compound, space group, method, remark, result
monoclinic SrCa5Ga4As8, C2, DFT (PBEsol), doubtful, mean electronic relative permittivity 11.85; long-wavelength refractive index (mean over directions) 3.443
Zr3Co8Cu, R3m, r2SCAN meta-GGA, -, shear modulus 38.2 GPa; Young's modulus 106 GPa; Poisson ratio 0.39; density 8.37 g/cm³; hydrostatic bulk modulus 163 GPa; universal anisotropy index 0.49
Li2HfCl6, R-3, r²SCAN+D3(BJ), -, lowest optical phonon at the zone centre (negative if imaginary) 90.81 cm⁻¹
TiSb2O6F2, P-3, DFT-LDA, doubtful, hole mass (harmonic mean over directions) 3.550 m_e